First-principles data

* potassium metaborate (R-3c): vdW-DF-cx volume of the conventional unit cell (hexagonal axes, 72 atoms) 1022 Å³
* B2MnO6Zr (R-3): PBE cell volume V (hexagonal axes) 318.3 Å³, number of atoms in the cell 30
* Sb2Sc3Te (Immm): HSE06 volume of the unit cell 302.0 Å³, number of formula units Z 2
* MgPb4Se3S2 (Immm): PBEsol volume of the unit cell 514.8 Å³, number of formula units Z 2, volume per atom 25.74 Å³
* RuFeO3 (R3m): PET-OMat-S (machine-learned potential) unit cell volume (hexagonal axes) 195.2 Å³, number of formula units Z 3
* cesium actinium scandium sulfide Cs3Ac2ScS6 (C2/m): r2SCAN+rVV10 volume of the conventional unit cell 755.3 Å³, number of formula units Z 2
* fluorite CdF2 (Fm-3m): r2SCAN volume of the unit cell 155.1 Å³, number of formula units Z 4
* vanadium gallium carbide V3GaC (Pm-3m): TPSS unit cell volume (5 atoms) 62.25 Å³, volume per atom 12.45 Å³